First-principles data

Q: What does DFT-r2SCAN give for Pa8Ni6In [R-3]?
A: The volume of the unit cell (hexagonal axes, Z = 3) is 880.2 Å³ and the volume per atom is 19.56 Å³.

Q: What does r²SCAN+rVV10 give for Na2Sr(OH)2S·6H2O [Pm]?
A: The volume of the conventional unit cell is 244.9 Å³ and the number of formula units Z is 1.

Q: What does DFT-PBEsol give for Ta8BC3 [P422]?
A: The unit cell volume (12 atoms) is 154.3 Å³.

Q: What does DFT-PBEsol give for NbPt7 [P-1]?
A: The unit-cell volume is 121.6 Å³ and the number of atoms in the cell is 8.